Simulation summary

According to r2SCAN+U, Cu2NiO4 (C2/c) has a formation energy of -0.7 eV/atom.
According to r2SCAN+rVV10, Ba2Bi3Pt (Fmmm) has a formation energy of -0.8 eV/atom.
According to optB88-vdW, Br2Sr2Te (R-3m) has a formation energy of -2.2 eV/atom.
According to SevenNet-0 (machine-learned potential), Pd3Pt (P-6m2) has a formation energy of 0.0 eV/atom.
At the SevenNet-0 (machine-learned potential) level, Sn2Ta3Zr (Fmm2) shows a formation energy of 0.1 eV/atom.
According to HSE, Mg2SnZnO4 (Pmm2) (remark: doubtful: it includes the strain energy of another functional's geometry) has a formation energy of -1.8 eV/atom.
At the AM05 level, MoSiTa (Cmcm) (remark: doubtful: it includes the strain energy of another functional's geometry) shows a formation energy of -0.4 eV/atom.
According to r2SCANh, CaAl2O4 (P21) has a formation energy of -3.3 eV/atom. Experiment gives CaAl2O4 (orthorhombic) a formation enthalpy of -2326 kJ/mol.
At the r²SCAN level, YSiBrF4 (P21/m) shows a formation energy of -3.2 eV/atom.
At the GGA-PBEsol level, LuPPt (P-6m2) shows a formation energy of -1.3 eV/atom.
At the r2SCAN+rVV10 level, AsSbSn4Te2 (P2/m) shows a formation energy of -0.1 eV/atom.
According to r2SCAN+rVV10, YBiOSe2 (P4/nmm) has a formation energy of -1.9 eV/atom.
At the r²SCAN level, ScB3 (P6/mmm) shows a formation energy of -0.4 eV/atom.
At the r²SCAN level, BH4In (Cmcm) shows a formation energy of 0.0 eV/atom.
At the r2SCAN+rVV10 level, ScInSb2S6 (R3m) shows a formation energy of -0.9 eV/atom.
At the r2SCAN+rVV10 level, C7H14ClNO2 (P21/m) shows a formation energy of -0.4 eV/atom.
According to r²SCAN, Pt3Te2 (R32) has a formation energy of -0.3 eV/atom.
At the r²SCAN level, CuEu2Pt3Si4 (P-4m2) shows a formation energy of -0.9 eV/atom.
At the r²SCAN level, AcAlO8P2 (C2/m) shows a formation energy of -3.1 eV/atom.
At the r²SCAN level, C3Ta4 (R3m) shows a formation energy of -0.6 eV/atom.
According to GGA-PBEsol, ordered CaHf0.5Zr0.5As2 (P2/m) has a formation energy of -1.2 eV/atom.
According to r²SCAN, F4ORb2Te (Cmcm) has a formation energy of -2.5 eV/atom.
According to r2SCAN+rVV10, Ag6Br12Re (R-3) has a formation energy of -0.4 eV/atom.
At the PET-OMat-S (machine-learned potential) level, Ti4GeSiC2 (P-6m2) shows a formation energy of -0.8 eV/atom.
According to r2SCAN+rVV10, PbZn11Te8Se4 (P1) has a formation energy of -0.6 eV/atom.
According to r²SCAN, ZrGaSi2 (Pmma) has a formation energy of -0.5 eV/atom.
According to r²SCAN, TeO3 (tellurium trioxide) (Fddd) has a formation energy of -0.9 eV/atom. In experiments on TeO3 (R-3c), the formation enthalpy is -348 kJ/mol (298 K).
At the r2SCAN+rVV10 level, Ag2CuIn (P4/mmm) shows a formation energy of 0.0 eV/atom.
According to HSE, TaNbPd2 (P4/mmm) has a formation energy of -0.4 eV/atom.
According to r²SCAN, Y2MgSn2 (Immm) has a formation energy of -0.7 eV/atom.
At the r2SCAN+rVV10 level, C5H6O3 (P21/c) shows a formation energy of -0.4 eV/atom.
At the PET-OMAD-S (machine-learned potential) level, ordered Ga0.25Sc0.25In0.5N (Cm) shows a formation energy of -0.4 eV/atom.